DFT results

Crystal  Space group  Functional  Result
Sr₂Rh₃O₈  C2/m  r²SCAN  m*_DOS (electrons) 7.5 m₀; effective conduction band density of states (300 K) 5.1e+20 cm⁻³; energy offset of the next same-spin conduction band 0.05 eV; hole effective mass 3.9 m₀; hole DOS effective mass 5.5 m₀; NV (300 K) 3.3e+20 cm⁻³
BaAuZn₂Si  I4mm  GGA-PBEsol  incompressibility 73 GPa